First-principles data

Crystal	Symmetry	Theory	Result
Ca₂MnI₆	R3̄	rVV10	unit cell volume (hexagonal axes) 1021 Å³; number of formula units Z 3; volume per atom 37.82 Å³
SnHgZn₂S₄	I4̄2m	DFT (PBEsol)	cell volume 378.0 Å³; number of atoms in the cell 16
Na₂Se₂O₇	Pnma	HSE06 hybrid DFT	unit-cell volume 757.2 Å³; number of atoms in the cell 44
NaCoMoO₄(OH)	Cc	r2SCAN+U	unit cell volume 445.3 Å³; number of formula units Z 4